Simulation summary

Task: estimate the r2SCAN+rVV10 result for BaSbAs (Pm).
Answer: average volume per atom 32.1 Å^3/atom

Q: What does DFT (r2SCAN) give for LaRuIn5 (P4/mmm)?
A: The 450 nm reflectance is 58 %, the 550 nm reflectance is 57 %, the 633 nm reflectance is 53 % and the 650 nm reflectance is 52 %.

Task: estimate the PET-OMat-S (machine-learned potential) result for CuPt2Zn (I-4m2).
Answer: lowest zone-centre optic mode frequency (negative when imaginary) 96.58 cm^-1

Q: What does DFT (r2SCAN) give for Zr3Mn2Si3 (Cmcm)?
A: The net spin moment is 0.00 Bohr magnetons per atom.

Task: estimate the r2SCAN+U result for double perovskite Ca2CrReO6.
Answer: stiffness coefficient c11 282 GPa, stiffness coefficient c12 163 GPa, stiffness coefficient c13 110 GPa, stiffness coefficient c22 290 GPa, stiffness coefficient c23 109 GPa and stiffness coefficient c33 360 GPa

Task: estimate the r2SCAN+rVV10 result for ZrN2I4 (P-1).
Answer: effective mass of electrons 0.81 m_0

Q: What does DFT (r2SCAN) give for W6Fe6C (Fd-3m)?
A: The Vzz at the W nucleus is 9.87 ×10²¹ V/m², the (Vxx − Vyy)/Vzz at the W site is 0.29 and the Vzz at the C nucleus is 0.00 ×10²¹ V/m².

Q: What does DFT (r2SCAN) give for Pt5AuZn4 (P4/mmm)?
A: The plasma frequency ωp is 7.11 eV, the vF,rms is 10.4 ×10⁵ m/s, the ρ0λ product is 10.7 ×10⁻¹⁶ Ω m², the ωp,min is 6.99 eV, the ħω_p (max) is 7.33 eV and the resistivity × MFP along the best axis is 10.4 ×10⁻¹⁶ Ω m².

Q: What does HSE06 + SOC give for valence-band holes in Hf2Pt2InSb (I-42d)?
A: The thermopower S with 1e+18 carriers/cm³ at 600 K is 618 μV/K, the thermopower S with 1e+19 carriers/cm³ at 600 K is 420 μV/K, the thermopower S with 1e+20 carriers/cm³ at 600 K is 229 μV/K and the thermopower S with 1e+21 carriers/cm³ at 600 K is 78 μV/K.

Task: estimate the r2SCANh result for CdSc2O4 (Fd-3m).
Answer: net spin moment 0.00 Bohr magnetons per atom

Task: estimate the DFT (r2SCAN) result for SnZrSi2O7 (C2) (remark: without LO-TO splitting).
Answer: highest Γ-point phonon frequency 1027 cm^-1

Q: What does DFT (r2SCAN) give for Ti4Mn4Al (I4mm)?
A: The ΔHf is -0.19 eV atom⁻¹.